First-principles data

Crystal, Functional, Average linear CTE at room temperature [ppm/K], Average Grüneisen parameter at room temperature, C_p(300 K) [J/(mol K)], S at 298.15 K [J/(mol K)], observed
anatase TiO2, DFT-PBEsol, 4.707, 0.930, 56.19, 51.72, "linear thermal expansion coefficient = 10.2 10⁻⁶/K (anatase, polycrystal), heat capacity = 55.48 J/(mol K) (anatase, 298 K), standard entropy = 49.9 J/(mol K) (anatase, 298.15 K); TiO2 (rutile, P42/mnm): Grüneisen parameter = 1.72 (298 K, thermal, from Hill average bulk modulus, ultrasonic pulse)"